First-principles data

formula & symmetry & system & functional & result & observed \\
\hline
Sr₃AcMn₂O₈ & Amm2 & - & r2SCAN+U & energy above the hull (EAH) 0.0 meV per atom; Fermi-level density of states 0.05 per eV per atom; γ_bare 1.5 mJ/(mol K²); ρ 6.38 g/cm³; E_form (SOC) -2.905 eV/atom & - \\
Mn4Co8Ge3Si & R-3m & - & r²SCAN & energy above the hull (EAH) 1 meV per atom; atomization energy per atom 4.51 eV/atom; Fermi-level density of states 0.30 per eV per atom; γ_bare 11.2 mJ/(mol K²); ρ 8.58 g/cm³ & - \\
bcc Cr & - & - & r²SCAN & Cp at 300 K 22.8 J/(mol K); specific heat (300 K) 0.439 J/(g K); electronic specific heat C_el 0.1 J/(mol K) & heat capacity = 23.3 J/(mol K) (300 K, bulk) \\
CuTi2As3 & P-4m2 & on the lattice of CuHf2As3 & PBEsol+DMFT & Sommerfeld coefficient γ 10.242 mJ/(mol K²) & - \\
Sr₂PtGa & R3m & - & r2SCAN+rVV10 & energy above the hull (EAH) 22 meV per atom; atomization energy per atom 3.97 eV/atom; Fermi-level density of states 0.85 per eV per atom; γ_bare 8.04 mJ/(mol K²); ρ 5.49 g/cm³; E_form (SOC) -0.691 eV/atom & - \\
TiNbPd₂ & P4/mmm & - & r²SCAN & energy above the hull (EAH) 110 meV per atom; atomization energy per atom 5.21 eV/atom; Fermi-level density of states 1.04 per eV per atom; γ_bare 9.80 mJ/(mol K²); ρ 9.36 g/cm³ & - \\
Ni₂MnIrO₈ & Cmmm & - & r2SCAN+U & energy above the hull (EAH) 98 meV per atom; Fermi-level density of states 0.33 per eV per atom; γ_bare 9.2 mJ/(mol K²); ρ 6.84 g/cm³; E_form (SOC) -1.101 eV/atom & - \\
ScNiIrZn & Pmmm & - & r²SCAN & energy above the hull (EAH) 101 meV per atom; atomization energy per atom 4.91 eV/atom; Fermi-level density of states 0.19 per eV per atom; γ_bare 1.76 mJ/(mol K²); ρ 10.59 g/cm³; E_form (SOC) -0.574 eV/atom & - \\